formula	method	RPA adsorption energy of CO [eV]
MAX-phase Ta2GaC(0001) surface	RPA, on RPBE's structures	-2.10